DFT results

We ran PET-MAD-S 1.6 (machine-learned potential) on Ca1 O6 P2 (No. 12) and found that its unit cell volume (18 atoms) is 240.9 Å³.